Within r2SCAN+rVV10, Sb$_2$SiTe$_4$ (#166) is found to have a volume of the conventional unit cell (hexagonal axes) of 636.5 Å³ and a number of atoms in the cell of 21.
Within DFT-PBEsol, Al$_5$SeP$_4$ (#166) is found to have a volume of the conventional unit cell (hexagonal axes, 30 atoms) of 497.3 Å³.